First-principles data

Compound	Space group	Theory	Result
Au2Ni3AgIn2	C222, #21	r2SCAN meta-GGA	cell volume (Z = 2) 246.7 Å³
TaVP2O10	P4mm	r2SCAN meta-GGA	unit cell volume 162.4 Å³; number of formula units Z 1
AgCu6	Immm, #71	EAM (force field)	cell volume V (Z = 2) 177.6 Å³
BiSb3Se2Te4	Imm2, #44	PET-MAD-S 1.6 (machine-learned potential)	unit cell volume (Z = 2) 615.0 Å³
Cd3Al2P4	C2/c, #15	PET-OMat-S (machine-learned potential)	conventional cell volume (Z = 4) 814.2 Å³; volume per atom 22.62 Å³
TiMoCoAu	P4mm, #99	SevenNet-l3i5 (machine-learned potential)	cell volume 60.20 Å³; number of formula units Z 1
Co8(IO3)(SO4)7F	Cm, #8	r2SCAN+U	cell volume 1122 Å³; number of atoms in the cell 96
CoRu2Al3	P-3m1, #164	AM05	volume of the conventional unit cell 75.42 Å³; number of formula units Z 1; volume per atom 12.57 Å³
CoCu3	Pmmm, #47	MEAM (force field)	cell volume 47.08 Å³; number of formula units Z 1
Zr4NbN5	R-3m, #166	DFT (PBEsol)	unit cell volume (hexagonal axes, Z = 3) 345.7 Å³
CaBe2Ge2-type HoIr2Si2	-	r2SCAN meta-GGA	cell volume (Z = 2) 164.3 Å³
Hf4IrPd3	Pm, #6	r2SCAN meta-GGA	cell volume 147.0 Å³; number of atoms in the cell 8; volume per atom 18.38 Å³
cubic spinel Ge3N4	-	r2SCAN meta-GGA	conventional cell volume 554.5 Å³; number of atoms in the cell 56
CsLa8Zn4Si3AsO9	P21/m	r2SCAN meta-GGA	unit cell volume (Z = 2) 1030 Å³
L21 Ni2CuSn	-	DFT (PBE)	unit-cell volume 220.6 Å³; number of atoms in the cell 16
La2NbVO8	I-4m2, #119	r2SCAN meta-GGA	unit cell volume 380.2 Å³; number of formula units Z 2
CaMg2Bi2	P-3m1, #164	DFT (PBEsol)	cell volume V 147.4 Å³; number of atoms in the cell 5
KTaO3	R3m	DFT (PBE)	unit cell volume (hexagonal axes, 15 atoms) 195.9 Å³; volume per atom 13.06 Å³
GeBi2SeTe3	R3m, #160	DFT-LDA	conventional cell volume (hexagonal axes, Z = 3) 616.6 Å³
cubic perovskite BaNbO3	-	r2SCAN meta-GGA	unit cell volume 68.95 Å³; number of atoms in the cell 5
LiFeN	Pnma, #62	r2SCAN+rVV10	volume of the unit cell 133.0 Å³; number of formula units Z 4; volume per atom 11.08 Å³
MgTi2Mo	P4/mmm, #123	LAK	unit cell volume (Z = 1) 73.22 Å³
NbWCN	P3m1, #156	AM05	unit-cell volume (4 atoms) 42.29 Å³; volume per atom 10.57 Å³
ErYAl	Pnma, #62	r2SCAN meta-GGA	volume of the unit cell (Z = 4) 311.8 Å³